We ran PBE on BiCrTeO6 [P-31c] and found that its largest site-resolved magnetic moment is 2.27 μB, its saturation magnetization is 0.00 T and its energy change from FM to the most stable non-FM ordering is -26 meV per magnetic atom.
We ran r²SCAN+U on Ni2PdO4 [Cmmm] and found that its largest site-resolved magnetic moment is 1.68 μB, its saturation magnetization is 0.00 T and its energy change from FM to the most stable non-FM ordering is -91 meV per magnetic atom.
We ran r²SCAN on La<sub>2</sub>Fe<sub>2</sub>Co<sub>12</sub>Zn<sub>3</sub> [R32, rhombohedral] and found that its largest site-resolved magnetic moment is 2.99 μB, its saturation magnetization is 1.08 T, its modulus of the electron spin polarization P(E<sub>F</sub>) is 64 % and its energy change from FM to the most stable non-FM ordering is 80 meV per magnetic atom.
We ran r²SCAN+rVV10 on Mn<sub>2</sub>SbBr [R-3m, rhombohedral] and found that its largest site-resolved magnetic moment is 4.30 μB, its saturation magnetization is 0.00 T and its energy change from FM to the most stable non-FM ordering is -92 meV per magnetic atom.
We ran r²SCAN+U on MgFeOF<sub>3</sub> [Cc, monoclinic] and found that its largest site-resolved magnetic moment is 3.83 μB, its saturation magnetization is 0.00 T and its energy change from FM to the most stable non-FM ordering is -190 meV per magnetic atom.
When HgCr2S4 [Fd-3m] is calculated with r²SCAN, the largest site-resolved magnetic moment is 2.80 μB. Experiment gives it an ordered moment of 2.71 μB (for Cr, 4.2 K).
We ran r²SCAN on NaCoNiAs<sub>2</sub> [I-4m2, tetragonal] and found that its largest site-resolved magnetic moment is 1.38 μB, its saturation magnetization is 0.00 T, its modulus of the electron spin polarization P(E<sub>F</sub>) is 0.0 % and its energy change from FM to the most stable non-FM ordering is -3 meV per magnetic atom.
When VP<sub>2</sub>O<sub>7</sub> [P2<sub>1</sub>, monoclinic] is calculated with r²SCAN+U, the largest site-resolved magnetic moment is 0.83 μB, the saturation magnetization is 0.10 T and the energy change from FM to the most stable non-FM ordering is 1 meV per magnetic atom.
When CeIrSi [Pnma, orthorhombic] is calculated with r²SCAN, the largest site-resolved magnetic moment is 0.73 μB, the saturation magnetization is 0.00 T, the modulus of the electron spin polarization P(E<sub>F</sub>) is 0.0 % and the energy change from FM to the most stable non-FM ordering is -6.9 meV per magnetic atom.
We ran r²SCAN+U on Ca<sub>2</sub>FeO<sub>4</sub> [C2/m, monoclinic] and found that its largest site-resolved magnetic moment is 3.26 μB, its saturation magnetization is 0.00 T and its energy change from FM to the most stable non-FM ordering is -67 meV per magnetic atom.
When Rb<sub>4</sub>RhO<sub>5</sub> [I4, tetragonal] is calculated with r²SCAN, the largest site-resolved magnetic moment is 1.12 μB, the saturation magnetization is 0.00 T and the energy change from FM to the most stable non-FM ordering is -5.5 meV per magnetic atom.
We ran r²SCAN on ScOs3B4 [P63/m] and found that its largest site-resolved magnetic moment is 0.27 μB, its saturation magnetization is 0.00 T, its modulus of the electron spin polarization P(E<sub>F</sub>) is 0.0 % and its energy change from FM to the most stable non-FM ordering is -8 meV per magnetic atom.